Simulation summary

Mn5Si3-type pentavanadium trisilicide was studied in r2SCAN, where its T_MFA equals 163 K and its magnon bandwidth equals 285 meV.
Within PBEsol, the (110) surface plane of tantalum(II) oxide (TaO) [Pm-3m, No. 221] (12.8 Å film) is found to have a work function Φ of 3.54 eV.
Pb3Se2I2 [C2/m, No. 12] was studied in r²SCAN+rVV10, where its distance between the nearest lead and selenium atoms equals 2.90 angstrom and its distance between the nearest lead and iodine atoms equals 3.23 angstrom.
Within r²SCAN+rVV10, the TiN(110)–single-layer antimonene interface (remark: the sheet didn't stay whole) is found to have a Wad (unrelaxed) of 2.20 J m⁻², a vertical distance between the monolayer and the surface of 2.45 angstrom, a work function Φ of the contact of 3.06 eV and a ΔE_vac on adding the sheet of 0.908 eV.
MgZrPd2Cu2Al2 [P-4m2, No. 115] was studied in r2SCAN, where its average Bader volume per Mg atom equals 5.4 Å^3, its average Bader volume per Zr atom equals 13.0 Å^3, its average Bader volume per Pd atom equals 23.8 Å^3, its average Bader volume per Cu atom equals 17.3 Å^3 and its average Bader volume per Al atom equals 10.7 Å^3.
HfZr3Sb4 [P3m1, No. 156] was studied in r2SCAN, where its per-atom electron population of the occupied Hf(5d) states equals 3.1, its EF-referenced center of mass of the occupied Hf 5d partial DOS equals -2.88 eV, its per-atom electron population of the occupied Zr(4d) states equals 3.2, its EF-referenced center of mass of the occupied Zr 4d partial DOS equals -2.60 eV, its per-atom electron population of the occupied Sb(5s) states equals 1.5 and its EF-referenced center of mass of the occupied Sb 5s partial DOS equals -10.20 eV.
Within PBEsol, Ag2MgC2O6 [R-3] is found to have a lowest optical phonon frequency at Γ (imaginary shown as negative) of 67.96 cm⁻¹.
Ni2IrSi [Fmmm, No. 69] was studied in r2SCAN, where its interband imaginary permittivity ε″ at 0.5 eV equals 61, its interband imaginary permittivity ε″ at 0.75 eV equals 49, its interband imaginary permittivity ε″ at 1 eV equals 47, its interband imaginary permittivity ε″ at 1.25 eV equals 39, its interband imaginary permittivity ε″ at 1.5 eV equals 33 and its interband imaginary permittivity ε″ at 2 eV equals 26.
Within r²SCAN+rVV10 with HSE06 band edges, AlP(111)A covered by YOF(0001) is found to have a band offset VBM(film) − VBM(substrate) of -3.25 eV and a band offset CBM(film) − CBM(substrate) of 1.15 eV.
Within HSE06, Tl5AmS4 [C2/m, No. 12] is found to have a theoretical electronic band gap of 0.89 eV.
eta-carbide-type W3Fe3N was studied in r2SCAN, where its density ρ equals 14.13 g/cm³, its formation energy with respect to competing phases equals 92 meV per atom, its cohesive energy equals 6.14 eV/atom and its DOS(EF) equals 0.75 per eV per atom.
Within r²SCAN with HSE06 band edges, a selenium-for-phosphorus substitution (Se_P) in HgP2 [P43212, No. 96] (site 8b at 0.02 0.02 0.63) is found to have a ZPL (h⁺ capture at q = -1) of 1.20 eV, a Franck–Condon shift for hole capture at charge -1 of 0.45 eV, a mean phonon energy ħω for hole capture at q = -1 of 13 meV, a Huang–Rhys factor (lower bound) for hole capture in the -1 charge state of 33.8, a ΔEb (classical, nonradiative hole capture, q = -1) of 0.31 eV and a free-to-bound emission peak (radiative hole capture, initial q = -1) of 0.75 eV.
YIrGe2 [Immm] was studied in r²SCAN + SOC (remark: The undoped crystal's own electrons and holes change the coefficient by 10 μV/K or more up to 10²¹ per cm³ at 300 K, up to 10²¹ at 600 K and up to 10²¹ at 900 K, and the second set's often at heavier doping and lower temperature too. Those values, of which some even have their sign reversed, hang on the overlap, and on giving electrons and holes the same relaxation time. HSE06 gives these bands no gap), where its undoped thermopower at 300 K with ∇T along c equals -14 μV K⁻¹, its undoped thermopower at 600 K with ∇T along c equals -18 μV K⁻¹ and its undoped thermopower at 900 K with ∇T along c equals -21 μV K⁻¹.
Within r2SCAN, LaPdSn [P-62m, No. 189] is found to have a vibrational free energy at 50 K of 18 meV per atom, a vibrational free energy at 100 K of 12 meV per atom, a vibrational free energy at 200 K of -17 meV per atom, a vibrational free energy at 298 K of -56 meV per atom, a vibrational free energy at 600 K of -223 meV per atom and a vibrational free energy at 1000 K of -505 meV per atom.
Within r2SCAN, K2Am2Ti3O10 [Fmm2, No. 42] is found to have a valence-band effective DOS at 300 K of 2.2e+20 cm⁻³, a splitting between the top valence band and the next same-spin band of 0.00 eV and a magnitude of the VBM offset between spin channels of 1.47 eV.
Within WC, LaAu2Ag2 [I4/mmm] is found to have an atomic volume of 21.6 Å³ per atom.
SrRuF6 [P-1, No. 2] was studied in r2SCAN, where its hole effective mass mh* at 18° from [010] equals 27 m₀ and its effective hole mass along a direction tilted 21° from the normal to the a–b plane equals 41 m₀.
Within r2SCAN, SrRhPF [P4/nmm, No. 129] is found to have an electronic DOS at the Fermi energy of 0.31 per eV per atom.
Within r2SCAN, Ti3MoCo2 [P-3m1, No. 164] is found to have a theoretical electronic band gap of 0.00 eV.
Within r2SCAN, Sc2Ni2Pt [P4/mbm] is found to have a Sc 3d PDOS at EF (states/eV/Sc atom) of 0.57, a Ni 3d PDOS at EF (states/eV/Ni atom) of 0.40 and a Pt 5d PDOS at EF (states/eV/Pt atom) of 0.23.
Within r2SCAN, InSnF4 [P-1, No. 2] is found to have a distance between the nearest tin and fluorine atoms of 1.97 angstrom and a distance between the nearest indium and fluorine atoms of 2.33 angstrom.
Within r2SCAN, the (10-14) surface of SrCdO2 [R-3m] is found to have an E_vac − E_VBM of 4.23 eV.
Hf2V3Co [R-3m] was studied in r2SCAN, where its modulus of rigidity (G) equals 68.6 GPa, its E-modulus equals 182 GPa, its Poisson coefficient equals 0.33, its density ρ equals 10.2 g/cm³, its bulk modulus equals 174 GPa and its elastic anisotropy (universal index) equals 0.28.
Ta5W4Al [P4/mmm, No. 123] was studied in r2SCAN (remark: metallic, and in good metals electrons carry most of the heat), where its Pugh's ductility index (B/G) equals 2.77, its longitudinal wave speed cL equals 4.57 km s⁻¹, its transverse elastic wave velocity vt equals 2.26 km s⁻¹, its average sound speed v_avg equals 2.53 km s⁻¹, its characteristic Debye temperature Θ equals 295 K and its lower limit of lattice thermal conductivity equals 0.77 W/(m·K).
A neutral missing copper atom (v_Cu) in BaCuF4 [Cmc21, No. 36] (Cu-rich) was studied in r2SCAN, where its formation energy before geometry optimization equals 5.25 eV and its net magnetic moment change Δμ equals 3 μB.
Within r²SCAN+U, Ba3BiFe2O8 [P-3m1] is found to have an average Bader volume per Ba atom of 24.5 Å^3, an average Bader volume per Bi atom of 14.6 Å^3, an average Bader volume per Fe atom of 9.6 Å^3 and an average Bader volume per O atom of 15.8 Å^3.
Within r²SCAN with independent particles and r²SCANh's gap, at 1550 nm, BaSrZr2SeS5 [P21/m] (gap: own, wavelength: 1550, thickness: 500) is found to have a refractive index n at 1550 nm (below the direct band gap) of 2.66 and a double refraction at 1550 nm (if that is longer than the direct-gap wavelength) of 0.197.
Within r²SCAN+rVV10, Si-N-C glass (36 at.% N and 25 at.% C, balance Si, mass density 3.017 g cm⁻³) (remark: a learned potential made the glass; this method failed its lab check; its conductivities tend to be low) is found to have a κAF at 100 K of 0.527 W/(m·K), a κAF at 150 K of 0.870 W/(m·K), a κAF at 200 K of 1.13 W/(m·K), a κAF at 250 K of 1.32 W/(m·K), a κAF at 400 K of 1.64 W/(m·K) and a κAF at 500 K of 1.75 W/(m·K).
Cs2PtC2(10-10) covered by LaYO3(110) was studied in r²SCAN+rVV10 with HSE06 band edges, where its band offset VBM(film) − VBM(substrate) equals -2.47 eV and its band offset CBM(film) − CBM(substrate) equals 2.37 eV.
Recoil-free γ-ray resonance absorption by iridium-193 in Fe3Ir [P2/m, No. 10] was studied in r2SCAN, where its Ir isomer shift relative to Ir metal equals 0.88 mm/s.
Within r2SCAN, ScPd8 [I4/mmm, No. 139] is found to have an interband imaginary permittivity ε″ at 3 eV of 15 and an interband imaginary permittivity ε″ at 5 eV of 5.5.
Within PBEsol, MgLaAu2Zn2 [P-3m1, No. 164] is found to have an incompressibility of 87 GPa.